Calculated properties

Within r2SCAN+rVV10, La3Pb2Br2 [P-3m1] (no spin) is found to have a formation energy of -1.31 eV per atom.
NaAgHgGeSSe$_{3}$ [P1] was studied in HSE06, where its formation energy equals -0.49 eV per atom.
Ag$_{3}$Cu$_{4}$ [R$\bar{3}$m] was studied in WC (remark: doubtful: it includes the strain energy of another functional's geometry), where its formation energy equals 0.12 eV per atom.
PdPtS$_{2}$ [I4$_{1}$22] was studied in HSE06, where its formation energy equals -0.59 eV per atom.
Within r2SCAN+U, KGaUBr$_{6}$ [P$\bar{3}$1c] is found to have a formation energy of -1.48 eV per atom.
Within vdW-DF-C09, Al$_{3}$In$_{2}$NAs$_{4}$ [Imm2] is found to have a formation energy of -0.33 eV per atom.
Within r2SCAN, Ba$_{2}$YbBiO$_{6}$ [R$\bar{3}$] is found to have a formation energy of -2.57 eV per atom.
Within revTPSS, Mg4HgS5 [R-3m] is found to have a formation energy of -1.22 eV per atom.
LiTbGe [P$\bar{6}$2m] was studied in r2SCAN, where its formation energy equals -0.82 eV per atom.
Within PBEsol, AgInS2 [R3m] is found to have a formation energy of -0.35 eV per atom.
Within PBEsol, Sr2AlNbO6 [Fm-3m] is found to have a formation energy of -3.10 eV per atom.
Na$_{2}$Pt$_{3}$Ga [R$\bar{3}$m] was studied in r2SCAN, where its formation energy equals -0.57 eV per atom.
Within LDA, ordered Na$_{0.5}$Li$_{0.5}$ScSe$_{2}$ [I$\bar{4}$] is found to have a formation energy of -1.36 eV per atom.
Within r2SCAN, Ni2SiP [Pbca] is found to have a formation energy of -0.46 eV per atom.
Ti$_{4}$GaSb [P4/mcc] was studied in r2SCAN, where its formation energy equals -0.33 eV per atom.
A statistically disordered mixed crystal of La$_{2}$Bi$_{0.267}$Te$_{0.733}$O$_{2}$ [I4/mmm] was studied in r2SCAN, where its formation energy equals -3.19 eV per atom.